DFT results

- AgMnZrS4 (space group Imma): r2SCAN + SOC magneto-crystalline anisotropy energy density K_MCA 0.36 MJ/m³, E_MCA 0.33 meV per magnetic atom
- AcScPd2Ga2 (space group P-3m1): r2SCAN meta-GGA N(E_F) 0.69 per eV per atom
- Mn4FeGa3 (space group P-31m): r2SCAN meta-GGA V/N 14 Å^3/atom
- Ca2AlTaO6 (space group Fm-3m), on the lattice of Sr2AlTaO6: HSE06+BSE lowest direct exciton binding energy 0.708 eV, R at 589 nm 13.29 %, index of refraction n for 589 nm light 2.148
- MoxW1−xO3 (x = 0.375) (space group P21/c), chemically disordered alloy: HSE06 hybrid DFT theoretical SOC-corrected band gap 2.77 eV, theoretical bowing constant of the band gap 0.26 eV
- Pmc21 AlGaN2(010) [wurtzite (10-10)] on R3m InSe(0001): r2SCAN+rVV10 with HSE06 band edges valence band offset ΔE_v (positive if lower in the substrate) -0.89 eV, conduction band offset ΔE_c (positive if lower in the substrate) 2.38 eV
- AgCd2AlTe4 (space group I-42m), N on Te's site, in the growth that favours it most: r2SCAN+rVV10 with HSE06 band edges E_f(q = +1, E_F = E_VBM) 5.20 eV, E_f(q = 0, E_F = E_VBM) 4.49 eV, E_f(q = -1, E_F = E_VBM) 4.55 eV
- RbKC2O2 (space group Cmcm), -1.5% uniaxial strain along [010]: HSE06 hybrid DFT d_max from O to its first coordination shell 1.296 Å, average strain perpendicular to the loading direction 0.241 %
- Zr3TaC2N2 (space group R-3m): r2SCAN meta-GGA DOS at the Fermi level (SOC included) 0.29 per eV per atom, SOC-corrected cohesive energy 7.56 eV atom⁻¹
- InGeMoO6 (space group P42nm): r2SCAN+U mean combined spin moment of each Mo atom and the polarization it induces 1 μ_B
- Ti5WGe2Si2 (space group Cmmm): PET-OMat-S (machine-learned potential) V/N 16 Å^3/atom
- Li3LuBr6 (space group C2): an estimate of Ce³⁺'s light (r2SCAN+U ΔSCF and a learned potential's force constants, scaled to measurement) estimated Ce³⁺ 5d–4f photoluminescence (PL) energy 3.34 eV